DFT results

Crystal	Space group	Method	Result
Bi1 Cl4 Rb1	C2/c, monoclinic	r2SCAN+rVV10	field gradient Vzz (Rb) -2.68 ×10²¹ V/m²; field gradient's asymmetry (Rb) 0.77; quadrupole coupling size (Rb) 8.67 MHz; highest NQR line (Rb) 4.74 MHz; field gradient Vzz (Bi) 8.12 ×10²¹ V/m²; field gradient's asymmetry (Bi) 0.26
Y3In	I4/mmm	r²SCAN	field gradient Vzz (In) 3.77 ×10²¹ V/m²; field gradient's asymmetry (In) 0.00; quadrupole coupling size (In) 70.3 MHz; highest NQR line (In) 11.7 MHz